First-principles data

crystal & space group & functional & result \\
\hline
Y2ScAlS6 & R3 & r2SCAN with spin–orbit coupling & depth of the split-off band below the valence-band maximum 0.10 eV; valence-band spin splitting Δv 0.00 meV; CB spin splitting 0.00 meV \\
Ag2LiAsSe4 & I-4 & r2SCAN with spin–orbit coupling & depth of the split-off band below the valence-band maximum 0.22 eV; valence-band spin splitting Δv 18 meV; valence-band spin-splitting constant 0.31 eV Å; CB spin splitting 0.00 meV \\